Compound & Space group & Case & Method & Result \\
\hline
C$_6$H$_{11}$N$_2$O$_4$P & P$\bar{1}$ & - & r²SCAN+rVV10 & nearest neighbours (H–O) 1.01 Å; nearest neighbours (H–N) 1.02 Å; nearest neighbours (C–H) 1.08 Å; nearest neighbours (C–C) 1.39 Å; nearest neighbours (P–O) 1.51 Å \\
VNi$_3$Se$_4$ & P$\bar{4}$2m & - & HSEsol & density of states within about 0.2 eV of the Fermi level 0.686 states/eV per atom \\
indium manganite & P2$_1$/m & - & r²SCAN+U & volume 11.8 Å³ per atom \\
Nd$_4$Cu$_2$O$_7$ & C2/m & negative charge carriers (e⁻) & r²SCAN + spin-orbit coupling & Seebeck coefficient at 900 K (doping 1e+18 per cm³) -555 μV/K; Seebeck coefficient at 900 K (doping 1e+19 per cm³) -358 μV/K; Seebeck coefficient at 900 K (doping 1e+20 per cm³) -179 μV/K; Seebeck coefficient at 900 K (doping 1e+21 per cm³) -93 μV/K \\